First-principles data

Crystal  Space group  Functional  Remark  Result  measured
monoclinic Hf1 K1 O4 Rb1  P2₁/c  r²SCAN  -  crystal density 5.08 g cm⁻³; E_compound − E_competing phases 43 meV per atom  -
monoclinic tellurium (Te)  C2/m  r²SCAN+rVV10  -  crystal density 6.62 g cm⁻³  Te (rhombic (as listed), metallic): density 6.25 g/cm³
double perovskite lanthanum cobalt manganite  P2₁/c  r²SCAN+U  -  crystal density 6.84 g cm⁻³; E_compound − E_competing phases -37 meV per atom  -
monoclinic Bi3 S6 Sn1  P2₁/m  r²SCAN+rVV10  elastically unstable  crystal density 6.05 g cm⁻³  -